NbSi₄Ti₄V₃ (space group I4̄2m) by r2SCAN -> unit cell volume 357.6 Å³, number of formula units Z 2, volume per atom 14.90 Å³
BiIn₂LaO₆ (space group Pmn2₁) by HSE06 -> cell volume (Z = 2) 277.1 Å³